InSiS3 [P-31m]; r2SCAN+D3(BJ); unit cell volume 217.8 Å³; number of formula units Z 2; volume per atom 21.78 Å³
orthorhombic Cd5SSe4 [Imm2]; DFT (r2SCAN); unit cell volume 562.2 Å³; number of formula units Z 2
trigonal ZrCu2GeS4 [P3m1]; DFT (PBE); unit cell volume (Z = 1) 151.0 Å³
orthorhombic Ga4CaS7 [Pmn2_1]; DFT (r2SCAN); unit cell volume (24 atoms) 572.9 Å³
rhombohedral GdHI [R-3m]; r2SCAN+rVV10; unit cell volume (hexagonal axes, Z = 6) 428.2 Å³
tetragonal Al2BeS4 [I-4]; DFT (r2SCAN); unit cell volume 267.8 Å³; number of formula units Z 2; volume per atom 19.13 Å³
monoclinic Au2GeMoO6 [C2/m]; DFT (r2SCAN); unit cell volume 622.0 Å³; number of formula units Z 4; volume per atom 15.55 Å³
CeMoO4Cl [P21/c]; r2SCAN+U; unit cell volume (28 atoms) 443.2 Å³
fluorite-type stannic oxide [Fm-3m]; DFT (PBE); unit cell volume (Z = 4) 140.6 Å³; volume per atom 11.72 Å³
triclinic C8H6N2O5W [P-1]; r2SCAN+rVV10; unit cell volume (44 atoms) 513.5 Å³; volume per atom 11.67 Å³
rhombohedral SrCaNF [R3m]; PET-MAD-S 1.6 (machine-learned potential); unit cell volume (hexagonal axes, Z = 3) 211.2 Å³
monoclinic Na16Ce9O27 [Cm]; DFT (r2SCAN); unit cell volume (Z = 2) 1494 Å³
cubic Sc6Si2C [Fm-3m]; DFT (r2SCAN); unit cell volume (Z = 4) 672.2 Å³
hexagonal Li3Se [P6_3/m]; DFT (r2SCAN); unit cell volume (8 atoms) 137.0 Å³; volume per atom 17.12 Å³
monoclinic W2Sr3O9 [C2]; r2SCANh; unit cell volume (28 atoms) 358.7 Å³
monoclinic AuAsTe2 [P2]; r2SCAN+rVV10; unit cell volume (Z = 2) 240.9 Å³; volume per atom 30.11 Å³